Simulation summary

trirutile Ta$_2$VO$_6$, temperature: 300, grain: 50, mass of: Ta, mass: 51.0; Boltzmann equation in r2SCAN+U, with Ta's mass set to 51 (remark: without scattering by spins); b-axis lattice thermal conductivity κ$_l$ at T = 300 K from Boltzmann transport theory in r2SCAN+U, with one element assigned a different mass: 11.11 W/m-K; κ$_{ph}$ ∥ c (300 K, phonon BTE, r2SCAN+U, mass of one atomic species changed): 10.65 W/m-K; κ$_l$,avg (grain size 50 nm, T = 300 K, BTE/r2SCAN+U, mass of one species changed): 6.13 W/m-K
MgNiP$_4$O$_{12}$ in C2/c, monoclinic, temperature: 300, mass of: Mg, mass: 58.7; Boltzmann equation in r2SCAN+U, with Mg's mass set to 58.7 (remark: without scattering by spins); b-axis lattice thermal conductivity κ$_l$ at T = 300 K from Boltzmann transport theory in r2SCAN+U, with one element assigned a different mass: 2.69 W/m-K; κ$_{ph}$ ∥ c (300 K, phonon BTE, r2SCAN+U, mass of one atomic species changed): 2.51 W/m-K